r²SCAN+rVV10 gives triclinic PdS6I2 [P-1] an energy above hull of 49 meV/atom, a cohesive energy of 2.93 eV/atom, a density of 3.95 g/cm³ and a formation energy with spin-orbit coupling of -0.062 eV/atom. MACE-MPA-0 (machine-learned potential) gives rhombohedral scandium aluminate [R-3c] a lowest optical phonon at the zone centre (negative if imaginary) of -224.8 cm⁻¹. r2SCAN meta-GGA gives orthorhombic Co3MnB2 [Fmm2] (remark: doubtful: the cell and its end members may not have kept one structure) an energy of mixing from Mn2B and Co2B in the I4/mcm structure of -95.61 meV/atom. r²SCAN+D3(BJ) gives rhombohedral TiHf2S6 [R-3] (at 2 GPa) an onset of strong absorption (10 per μm) of 1.536 eV, a reflectance at 589 nm of 40.00 %, a refractive index at 589 nm of 3.905, an extinction coefficient at 589 nm of 1.405, a refractive index at 193 nm of 2.055 and an extinction coefficient at 193 nm of 1.550. PBEsol+DMFT at 600 K with a fixed double counting, paramagnetic predicts that tetragonal CoNiCa2N2 [P4_2/mnm] (double counting: fixed, bands: pbesol, kelvin: 600) has a paramagnet's gap by DMFT of 0.0 eV, a paramagnet's largest lasting local moment along one axis by DMFT of 1.48 μB and a largest instantaneous local moment along one axis by DMFT of 1.80 μB. r²SCAN+rVV10 gives Li(100) on a bcc W(100) substrate a work of separation of 2.33 J/m², a shortest distance across of 2.68 Å and a contact potential of -1.31 eV. PET-OMat-S (machine-learned potential) gives Er substituting for Ta in TaTe4 [C2/c] (1 in 6) a substitution energy of -1.76 eV. r2SCAN meta-GGA gives orthorhombic Pt2Sc2Si3 [Cmcm] an interband ε2 (0.5 eV) of 41, an interband ε2 (0.75 eV) of 24, an interband ε2 (1 eV) of 23, an interband ε2 (1.25 eV) of 21, an interband ε2 (1.5 eV) of 18 and an interband ε2 (2 eV) of 20. r2SCAN meta-GGA gives monoclinic GaAlS2Se [Cm] a calculated smallest direct gap of 1.671 eV. r2SCAN meta-GGA gives the (011) surface of Y3SiS2 [Immm] (ending in Y over Si and, on the other side, ending in S over Y and S) a mean surface energy of 1.19 J/m² and a mean tensile surface stress averaged over directions of 0.6 N/m. r²SCAN+rVV10 predicts that TlAuI2Br6 [P-1] has an electrons per atom (filled shells, Tl 6s) of 2.0, a band centre from the valence band top (filled shells, Tl 6s) of -3.52 eV, an electrons per atom (filled shells, Tl 6p) of 0.8, an electrons per atom (filled shells, Au 5d) of 9.2, a band centre from the valence band top (filled shells, Au 5d) of -4.25 eV and an electrons per atom (filled shells, I 5p) of 4.8. r²SCAN+rVV10 gives Sn4TeS3 [Pm] a mean phonon frequency (Sn) of 91 cm-1, a mean phonon frequency (Te) of 100 cm-1 and a mean phonon frequency (S) of 199 cm-1.